First-principles data

| formula | space group | theory | result |
|---|---|---|---|
| tetragonal Ta₂SrBaN₂S₄ | I4mm, No. 107 | GGA-PBEsol | unit cell volume (20 atoms) 390.7 Å³ |
| orthorhombic Mn₄Hf₃Ge₄ | Immm, No. 71 | r²SCAN | cell volume V 356.6 Å³; number of atoms in the cell 22 |
| TiIr2Al | P4/mmm | LDA | volume of the unit cell 55.50 Å³; number of atoms in the cell 4 |
| trigonal AlSiO₃ | P-31m, No. 162 | GGA-PBEsol | volume of the conventional unit cell (10 atoms) 108.1 Å³; volume per atom 10.81 Å³ |